## orthorhombic Y₃In₅ (111) (space group Cmcm), terminated by In over In and Y
DFT-r2SCAN results
surface energy γ: 0.93 J/m²

## cubic MnRuCoGa (110) (space group F4̄3m), 6.1 Å thick film
DFT-HSE06 results
remark: doubtful: it includes the strain energy of another functional's geometry
surface energy γ: 1.48 J/m²

## orthorhombic Sr₃Ag₄Ga₄ (101) (space group Immm)
DFT-r2SCAN results
surface energy γ: 0.78 J/m²

## MnP-type iridium monosilicide (010), 9.7 Å thick film
DFT-HSE06 results
remark: doubtful: it includes the strain energy of another functional's geometry
surface energy γ: 2.13 J/m²